First-principles data

Crystal; Space group; System; Method; Remark; Result
Ag2BeSnSe4; I-42m; Cr on Sn's site, in the growth that favours it most; r2SCAN+rVV10 with HSE06 band edges; further charges may be stable; "energy of formation for net charge +2 with the electron chemical potential at the VBM 1.94 eV; energy of formation for net charge 0 with the electron chemical potential at the VBM 1.17 eV; energy of formation for net charge -1 with the electron chemical potential at the VBM 1.81 eV"
RuFeBa3O8; R3m; -; r2SCAN; -; magnetic moment 0.4 Bohr magnetons per atom